Computed values

GaFeMn4 (space group Amm2), gap: HSE06, wavelength: 248, period: 100, width: 30, height: 150; r2SCAN, with independent particles; film's refractive index n at 248 nm: 1.81; film's extinction coefficient k at 248 nm: 2.38
Al2Cd3MgNa2Te8 (space group P-4), gap: G0W0, wavelength: 248, period: 100, width: 30, height: 150; r2SCAN with the gap of G₀W₀@r2SCAN, with independent particles; film's refractive index n at 248 nm: 2.84; film's extinction coefficient k at 248 nm: 1.33